Simulation summary

CN4NbV4 (No. 160)
functional: MACE-MPA-0 (machine-learned potential)
conventional cell volume (hexagonal axes): 273.8 Å³
number of atoms in the cell: 30